{"formula": "trigonal La2O3(0001) deposited on tetragonal SrTiN2(001)", "xc": "r2SCAN+rVV10 with HSE06 band edges", "hole barrier from La2O3 into SrTiN2 [eV]": -2.31, "electron barrier from SrTiN2 into La2O3 [eV]": 1.05}
{"formula": "Fm-3m ThO2(111) on R-3c Al2O3(0001)", "xc": "r2SCAN+rVV10 with HSE06 band edges", "hole barrier from ThO2 into Al2O3 [eV]": 0.296, "electron barrier from Al2O3 into ThO2 [eV]": -1.87}
{"formula": "cubic TbNiSb(110) deposited on tetragonal ZnSiAs2(110)", "xc": "r2SCAN+rVV10 with HSE06 band edges", "remark": "4f levels left out", "hole barrier from TbNiSb into ZnSiAs2 [eV]": 0.30, "electron barrier from ZnSiAs2 into TbNiSb [eV]": -0.95}
{"formula": "cubic SiGe(110) deposited on trigonal Si3N4(10-10)", "xc": "r2SCAN+rVV10 with HSE06 band edges", "hole barrier from SiGe into Si3N4 [eV]": 2.23, "electron barrier from Si3N4 into SiGe [eV]": -2.91}
{"formula": "cubic InP(110) deposited on rhombohedral CaCN2(11-20)", "xc": "r2SCAN+rVV10 with HSE06 band edges", "hole barrier from InP into CaCN2 [eV]": 1.17, "electron barrier from CaCN2 into InP [eV]": -2.30}
{"formula": "I-42d ZnGeP2(100) on F-43m ZnS(100), fit 2", "xc": "r2SCAN+rVV10 with dielectric-dependent hybrid r2SCAN band edges", "remark": "not checked against measurements", "hole barrier from ZnGeP2 into ZnS [eV]": 1.08, "electron barrier from ZnS into ZnGeP2 [eV]": -1.00}
{"formula": "half-Heusler LiZnP(110) deposited on cubic CaO(100)", "xc": "r2SCAN+rVV10 with HSE06 band edges", "hole barrier from LiZnP into CaO [eV]": 2.36, "electron barrier from CaO into LiZnP [eV]": -1.10}
{"formula": "tetragonal ZnGa2Se4(100) deposited on cubic GaP(100)", "xc": "r2SCAN+rVV10 with HSE06 band edges", "hole barrier from ZnGa2Se4 into GaP [eV]": 0.0793, "electron barrier from GaP into ZnGa2Se4 [eV]": 0.295}
{"formula": "cubic BaO(100) deposited on orthorhombic SrH2(001)", "xc": "r2SCAN+rVV10 with HSE06 band edges", "hole barrier from BaO into SrH2 [eV]": 0.237, "electron barrier from SrH2 into BaO [eV]": -0.747}
{"formula": "cubic MgTe2(100) deposited on c-BN(100)", "xc": "r2SCAN+rVV10 with HSE06 band edges", "hole barrier from MgTe2 into BN [eV]": 3.43, "electron barrier from BN into MgTe2 [eV]": -0.618}
{"formula": "rhombohedral Al2O3(0001) deposited on pyrite-type RuTe2(111)", "xc": "r2SCAN+rVV10 with HSE06 band edges", "hole barrier from Al2O3 into RuTe2 [eV]": -0.149, "electron barrier from RuTe2 into Al2O3 [eV]": 7.35}
{"formula": "tetragonal AgInSe2(110) deposited on tetragonal Ba2CaWO6(112)", "xc": "r2SCAN+rVV10 with HSE06 band edges", "hole barrier from AgInSe2 into Ba2CaWO6 [eV]": 2.52, "electron barrier from Ba2CaWO6 into AgInSe2 [eV]": -0.84}